We ran vdW-DF-cx on tetragonal Mn₂SbCl in P4mm and found that its conventional cell volume (4 atoms) is 87.24 Å³. When Ga3Li in Pm-3m is calculated with PBE, the unit cell volume (Z = 1) is 67.82 Å³. We ran r2SCAN+rVV10 on monoclinic Cs₁₈O₄Te₃ in P2₁/m and found that its cell volume V is 2464 Å³ and its number of atoms in the cell is 50. We ran MACE-MPA-0 (machine-learned potential) on Sr in Im-3m and found that its unit cell volume is 108.3 Å³ and its number of atoms in the cell is 2. We ran PBE on Ni2Y in Fd-3m and found that its volume of the unit cell (Z = 8) is 370.9 Å³ and its volume per atom is 15.46 Å³. When monoclinic RbAlSe₂ (rubidium aluminum selenide) in C2/c is calculated with HSEsol, the unit cell volume is 1866 Å³, the number of atoms in the cell is 64 and the volume per atom is 29.16 Å³. When hexagonal Sc₄InSnC₂ (scandium indium tin carbide) in P-6m2 is calculated with HSE12s, the unit-cell volume is 146.9 Å³ and the number of atoms in the cell is 8. When tetragonal Al₂PBi in I-42d is calculated with B3PW91, the unit cell volume (Z = 4) is 409.0 Å³. We ran r²SCAN on FeAl2B2 in P4/mbm and found that its cell volume V (10 atoms) is 95.10 Å³. We ran r2SCAN+rVV10 on monoclinic Li₂ZnSnSe₄ (lithium zinc tin selenide) in Pc and found that its unit cell volume is 390.9 Å³ and its number of formula units Z is 2. We ran PET-OMat-S (machine-learned potential) on Zr3GeO8 in I-42m and found that its volume of the unit cell is 269.8 Å³, its number of atoms in the cell is 24 and its volume per atom is 11.24 Å³. We ran PET-OMat-S (machine-learned potential) on orthorhombic KBeN (potassium beryllium nitride) in Cmce (remark: doubtful: it relaxed to a cell whose proportions differ from the given one's by over 8%) and found that its volume of the conventional unit cell is 367.3 Å³ and its number of formula units Z is 8. We ran r²SCAN on monoclinic Ga₂Al₃BN₂As₄ in Cm and found that its unit cell volume (Z = 2) is 417.4 Å³. When Zr4CoGa in P4/mcc is calculated with PBEsol, the unit cell volume is 225.5 Å³ and the number of atoms in the cell is 12. We ran r²SCAN on rhombohedral Ba₃WO₆ (barium tungsten oxide) in R-3c and found that its unit-cell volume (hexagonal axes, Z = 6) is 1079 Å³. When tetragonal Fe₂Ga₈AlIn intermetallic in I4/m is calculated with vdW-DF2, the conventional cell volume is 472.8 Å³ and the number of formula units Z is 2. When tetragonal CsRbH₂ (cesium rubidium hydride) in P4/mmm is calculated with PBEsol+D3(BJ), the unit cell volume is 90.93 Å³ and the number of formula units Z is 1. We ran r²SCAN on orthorhombic Sr₃CaO₄ (strontium calcium oxide) in Cmmm and found that its volume of the unit cell is 261.3 Å³ and its number of formula units Z is 2. We ran PBEsol+D3(BJ) on tetragonal Ga₅P₂As₃ in I-4m2 and found that its unit cell volume is 428.0 Å³ and its number of formula units Z is 2. When Cs2KCd3As3 in P63/mcm is calculated with r2SCAN+rVV10, the conventional cell volume (Z = 2) is 591.8 Å³ and the volume per atom is 32.88 Å³. When cubic ordered In₀.₅Al₀.₅Sb in F-43m is calculated with MACE-MPA-0+D3(BJ) (machine-learned potential), the volume of the conventional unit cell is 2025 Å³ and the number of atoms in the cell is 64. When monoclinic KNbSiO₅ in Cm is calculated with r²SCAN, the unit-cell volume is 910.1 Å³ and the number of formula units Z is 8. When CdHg5Se6 in P1 is calculated with r²SCAN, the unit cell volume is 327.4 Å³ and the number of formula units Z is 1. When gamma'-MoC in P63/mmc is calculated with RPBE, the cell volume V is 85.04 Å³ and the number of atoms in the cell is 8.